First-principles data

At the r2SCAN meta-GGA level, monoclinic Ba4ZnHgO6 [Cc, #9] shows a unit cell volume of 884.8 Å³ and a number of formula units Z of 4.